When orthorhombic Al4N2PAs (space group Amm2) is calculated with MS1, the density of states within about 0.4 eV of the Fermi energy is 0.096 states/eV per atom.
When orthorhombic Ni2Sc2Ge3 (space group Cmcm) is calculated with DFT (PBEsol), the density of states within about 0.4 eV of the Fermi energy is 0.456 states/eV per atom.
When tetragonal Zn6Zr3HfSc2 (space group I4mm) (under biaxial strain of -2% in the (001) plane) is calculated with DFT (PBEsol), the density of states within about 0.4 eV of the Fermi energy is 0.759 states/eV per atom, the E_strain is 2.620 meV/atom and the avg. in-plane stress (+ = tension) is -1.183 GPa.
When tetragonal NbHfPbBaO6 (space group P4/nmm) is calculated with vdW-DF3-opt1 (remark: doubtful: the average over energy may be far from the value at the Fermi level itself, and can even change the other way), the density of states within about 0.4 eV of the Fermi energy is 0.335 states/eV per atom.
When rhombohedral Ti2Si5C5Sn2 (space group R3m) is calculated with rMS-RPBEl, the density of states within about 0.4 eV of the Fermi energy is 0.355 states/eV per atom, the spin polarization near the Fermi level is 14.48 % and the maximum local spin moment is 0.269 μB.
We ran HSE06 hybrid DFT on orthorhombic In5Ir (space group Pmma) and found that its density of states within about 0.4 eV of the Fermi energy is 0.296 states/eV per atom.
When the point defect Cd_Zn in rhombohedral Zn3MgCa2 (space group R-3m) (1 out of 12) is calculated with r2SCAN meta-GGA, the density of states within about 0.4 eV of the Fermi energy is 0.547 states/eV per atom.
When a neutral Mo vacancy (site 2 of 2) in Ti4Mo3Al9 (space group P4/mmm) (32-atom cell) is calculated with MS-PBEl, the density of states within about 0.4 eV of the Fermi energy is 0.631 states/eV per atom.
We ran optB88-vdW on orthorhombic SnAu2Cu2Sc (space group Imm2) and found that its density of states within about 0.4 eV of the Fermi energy is 0.535 states/eV per atom.
We ran HISS on the point defect Ca_Nb in cubic Rh3Nb (space group Pm-3m) (Ca doping level: 12.5%) and found that its density of states within about 0.4 eV of the Fermi energy is 0.360 states/eV per atom.
When trigonal Ti6O (space group P-31c) is calculated with r2SCAN+D3(BJ), the density of states within about 0.4 eV of the Fermi energy is 0.723 states/eV per atom.
We ran HISS on orthorhombic ZnBa2Si3 (space group Fmmm) and found that its density of states within about 0.4 eV of the Fermi energy is 0.338 states/eV per atom.